At the PBEsol+DMFT level, D019 Rh3Mo shows an electronic heat capacity coefficient γ of 9.268 mJ/(mol K²).

At the r²SCAN level, the Sc-Pd-Cu compound Sc4Pd2Cu in R-3m shows an energy above hull of 78 meV/atom, a cohesive energy of 4.57 eV/atom, a states at Fermi level of 0.70 per eV per atom, an unenhanced Sommerfeld coefficient of 11.55 mJ/(mol K²) and a density of 5.55 g/cm³.

According to PBEsol+DMFT, TaRu2Si (tantalum ruthenium silicide) in P4/mmm has an electronic heat capacity coefficient γ of 6.416 mJ/(mol K²).

At the PBEsol+DMFT level, CaPdSiN in P4/nmm shows an electronic heat capacity coefficient γ of 2.608 mJ/(mol K²).

At the r2SCAN, harmonic, at constant volume level, InCdPS in P3m1 shows a harmonic heat capacity at 298 K by r2SCAN of 91.6 J/(mol K).

At the r²SCAN level, the Cr-Ir compound Cr5Ir in Cmmm shows an energy above hull of 60 meV/atom, a cohesive energy of 4.12 eV/atom, a states at Fermi level of 0.62 per eV per atom, an unenhanced Sommerfeld coefficient of 8.76 mJ/(mol K²), a density of 9.36 g/cm³ and a formation energy with spin-orbit coupling of -0.022 eV/atom.

At the r²SCAN level, Cu2AgGeF8 in P-1 shows an energy above hull of 80 meV/atom, a cohesive energy of 3.74 eV/atom, a states at Fermi level of 0.38 per eV per atom, an unenhanced Sommerfeld coefficient of 10.7 mJ/(mol K²) and a density of 4.93 g/cm³.

At the r²SCAN level, BaSrGa4O8 in Imm2 shows an isochoric heat capacity (50 K) of 62 J/(mol K), an isochoric heat capacity (100 K) of 134 J/(mol K), an isochoric heat capacity (200 K) of 223 J/(mol K), an isochoric heat capacity (298 K) of 270 J/(mol K), an isochoric heat capacity (600 K) of 323 J/(mol K) and an isochoric heat capacity (1000 K) of 339 J/(mol K).

According to PBEsol+DMFT, C15 Fe2La in Fd-3m has an electronic heat capacity coefficient γ of 80.85 mJ/(mol K²).

At the PBEsol+DMFT level, the Hf-Rh-Pt-In compound HfRhPtIn in I-4m2 shows an electronic heat capacity coefficient γ of 1.948 mJ/(mol K²).

At the r2SCAN+rVV10 level, a-La0.82Zr0.18O1.59 (remark: a learned potential made the glass) shows a vibrational entropy at 300 K of 3.08 k_B per atom and a zero-point energy of 50.9 meV/atom.

According to r²SCAN, the Nb-Mo compound Nb10Mo in C2/m has an energy above hull of 5 meV/atom, a cohesive energy of 6.38 eV/atom, a states at Fermi level of 1.22 per eV per atom, an unenhanced Sommerfeld coefficient of 31.8 mJ/(mol K²) and a density of 8.71 g/cm³.

At the r2SCAN+U, harmonic level, Ni4P3O12 in P21/c shows a ratio of the lowest phonon gap's upper edge to its lower (1 if there is no gap) by r2SCAN+U of 1.04, a zero-point energy by r2SCAN+U of 86.7 meV per atom, a vibrational entropy at 298 K by r2SCAN+U of 298 J/(mol K) and a harmonic heat capacity per volume at 298 K by r2SCAN+U of 2.598 MJ/(m³·K).

According to r²SCAN, ZrTiMoRh in P4mm has an energy above hull of 74 meV/atom, a cohesive energy of 5.83 eV/atom, a states at Fermi level of 0.85 per eV per atom, an unenhanced Sommerfeld coefficient of 8.04 mJ/(mol K²) and a density of 8.43 g/cm³.

At the r²SCAN level, the La-Zr-Fe compound LaZrFe10 in Pmmm shows an energy above hull of 121 meV/atom, a cohesive energy of 4.62 eV/atom, a states at Fermi level of 0.69 per eV per atom, an unenhanced Sommerfeld coefficient of 19.6 mJ/(mol K²) and a density of 7.38 g/cm³.

At the r²SCAN level, the Zr-Ir-Pd-Al compound Zr3Ir2PdAl3 in P-62m shows an energy above hull of 10 meV/atom, a cohesive energy of 6.09 eV/atom, a states at Fermi level of 0.41 per eV per atom, an unenhanced Sommerfeld coefficient of 8.82 mJ/(mol K²), a density of 8.96 g/cm³ and a formation energy with spin-orbit coupling of -0.957 eV/atom.